CdAg2GeSe2Te2 (space group No. 5) by DFT-PBEsol => unit cell volume 452.3 Å³, number of atoms in the cell 16
β-thorium disilicide by rVV10 => unit cell volume 62.85 Å³, number of atoms in the cell 3
NiAsSe3 (space group C2/m) by DFT (LDA) => unit cell volume 405.5 Å³, number of atoms in the cell 20
AlZn2LiTe4 (space group No. 82) by HSEsol => unit cell volume 453.3 Å³, number of atoms in the cell 16
IrBa2B (space group No. 63) by optB86b-vdW => unit cell volume 578.1 Å³, number of formula units Z 4
In4AsSb3 (space group R3m) by hybrid DFT (HSE06) => unit cell volume (hexagonal axes) 802.1 Å³, number of formula units Z 3
HfSr2S4 (space group No. 61) by hybrid DFT (HSE06) => unit cell volume 728.3 Å³, number of formula units Z 4, volume per atom 26.01 Å³
YInSc2Te2 (space group P4mm) by DFT-PBEsol => unit cell volume (Z = 1) 152.7 Å³
Co5SiB2 (space group No. 140) by DFT (r2SCAN) => unit cell volume (32 atoms) 295.7 Å³
anti-CdI2-type tantalum hemicarbide by DFT-PBE => unit cell volume 41.94 Å³, number of formula units Z 1, volume per atom 13.98 Å³
Ga3Al3TeSe2S3 (space group P31m) by HSE06+D3(BJ) => unit cell volume (Z = 1) 278.3 Å³
Ni4Fe5Mo3Lu (space group No. 8) by DFT-PBE => unit cell volume 342.2 Å³, number of formula units Z 2